First-principles data

crystal, space group, theory, DFT energy gap shift ΔE_g on conversion to the rutile-type polymorph [eV], relative change in volume on going to the rutile phase [%]
fluorite-type PtGa2, Fm-3m, the relaxation of a second structure type (r²SCAN), 0.00, 18.3